r2SCAN predicts that NiZn5 [Amm2] has a color coordinate L* of 82, a redness (a*) of -1, a b* value of -4 and a CIE 1976 a,b chroma of 4.

optB86b-vdW predicts that WAu2 [P6/mmm] has a formation energy from the elements of 0.49 eV atom⁻¹.

r2SCAN predicts that LiTcF6 [Fm-3m] has a linear pressure coefficient of Eg of -34.4 meV/GPa, a calculated bandgap volume deformation potential αV of 1.21 eV, a calculated direct band gap deformation potential ∂Eg,dir/∂ln V of 0.31 eV, a volume scaling exponent of the magnetic moment of 0.01 and a hydrostatic bulk modulus of 35.3 GPa.

r2SCAN+rVV10 predicts that YZnCl5 [C2/c] has a mh* (3° from c*) of 2.9 mₑ, a hole effective mass at 3° from the a axis of 5.2 mₑ and a hole effective mass along the b axis of 5.9 mₑ.

r2SCAN predicts that a (001)-oriented surface of CaIn [I4/mmm] (terminated by 4 In over Ca) has an E_vac − EF of 4.17 eV.

r2SCAN gives Mg2Ni6B [Fm-3m] an atomic volume of 11.2 A^3/atom.

r2SCAN predicts that VCrPt2 [Cmmm] has an atomic volume of 14.3 A^3/atom.

OFR2 predicts that MgRh2 [Fd-3m] has a formation energy from the elements of -0.20 eV atom⁻¹.